DFT results

1. Au3Zn on Si(111): r2SCAN interface energy 0.53 J m-2